First-principles data

ordered Sr$_{1.5}$Ca$_{1.5}$Au$_2$ (Amm2), (010) surface plane, Au-terminated, with 2 Ca beneath / r2SCAN / work function: 3.01 eV
Fr2WBr6 (Fm-3m), (111) surface, 18.5 Å film / r2SCAN / work function: 4.05 eV
Sc2Hf3Si3C (P63/mcm), (10-11) surface / r2SCAN / work function: 3.36 eV
RuSiTi (Ima2), (011) surface plane, Si-terminated, with Ti$_2$Ru$_2$ beneath / r2SCAN / work function: 4.30 eV
CoGa$_4$ (R$\bar{3}$m), (01$\bar{1}$2) surface plane, terminated by 2 Ga, with Co beneath / r2SCAN / work function: 4.24 eV
ordered Sr$_{0.05}$Ca$_{0.95}$ (P4/mmm), (100) surface plane, SrCa$_9$-terminated, with 10 Ca beneath / r2SCAN / work function: 2.75 eV
Ir$_4$Mn$_3$Ni (Pmmm), (001) surface plane, MnIr-terminated, with MnIr and MnIr beneath / r2SCAN / work function: 4.79 eV
Ca$_6$Pt$_5$ (C2/m), (100) surface plane / r2SCAN / work function: 2.73 eV
Y3Ni2IrAl3 (P-62m), (10-10) surface, no spin / r2SCAN / work function: 3.01 eV
LaNi$_4$Zn$_2$ (I4/mmm), (101) surface plane, 11.7 Å film / HSE03 / work function: 4.38 eV
Sc6O5 (C2/m), (021) surface / r2SCAN / work function: 3.12 eV
ScPtAl (Cmcm), (130) surface / r²SCAN+rVV10 / work function: 4.10 eV
BLiN (Immm), (101) surface plane / r²SCAN+rVV10 / work function: 2.54 eV
MnN$_4$Sr$_3$ (P1), (100) surface plane, Sr-terminated, with N and Sr beneath / r2SCAN / work function: 2.07 eV
Ta$_4$TiW$_3$ (Pmmm), (011) surface plane, terminated by a half layer of TiTa, with TaW beneath / r2SCAN / work function: 3.79 eV
Heusler GeMnRh$_2$, (100) surface plane, terminated by 2 Rh, with MnGe beneath / r2SCAN / work function: 4.49 eV
trigonal Cr$_5$S$_6$, (2$\bar{1}$$\bar{1}$4) surface plane / r2SCAN / work function: 4.58 eV
Hf$_2$N$_3$Nd (P$\bar{3}$m1), (0001) surface plane / r2SCAN / work function: 3.35 eV
N$_4$Y$_5$ (P$\bar{3}$m1), (01$\bar{1}$3) surface plane / LDA / work function: 2.74 eV
Au$_2$BiSr$_2$ (Cmmm), (010) surface plane, Sr-terminated, with Au beneath / r²SCAN+rVV10 / work function: 2.60 eV
Ge$_2$Hf$_2$Nb (P4/mbm), (211) surface plane / r2SCAN / work function: 4.08 eV
Ga$_2$La (P6/mmm), (0001) surface plane, terminated by 2 Ga, with La beneath / r2SCAN / work function: 4.34 eV
C$_3$Pt$_2$V$_4$ (P$\bar{3}$m1), (0001) surface plane / r2SCAN / work function: 4.73 eV
Al$_5$Cu$_4$Ni (P4/mmm), (101) surface plane, 5.8 Å film / HSE06 / work function: 4.27 eV
BHo$_4$S$_3$ (Cmmm), (201) surface plane / r2SCAN / work function: 2.92 eV
AgAl (Pmmn), (001) surface, 18.9 Å film / r2SCAN / work function: 4.02 eV
As$_3$CuGe$_2$ (Cc), (010) surface plane, CuGeAs$_2$-terminated, with Ge$_2$As$_2$ beneath / r2SCAN / work function: 4.77 eV
Bi$_4$O$_3$Sr$_{10}$ (I4/mmm), (101) surface plane, SrO-terminated, with Sr, SrO and Sr beneath / r²SCAN+rVV10 / work function: 2.75 eV
A15 Mo3Ge (Pm-3n), (111) surface / PBEsol / work function: 4.24 eV
AgBa$_2$Sr (Pnma), (100) surface plane, 8.5 Å film / r²SCAN+SOC / work function: 2.21 eV
Ti3GaN (Cmcm), (010) surface, ending in half a plane of Ga over 2 Ti / r2SCAN / work function: 4.98 eV
IrLa$_4$O$_7$ (C2/m), (20$\bar{1}$) surface plane / r2SCAN / work function: 3.46 eV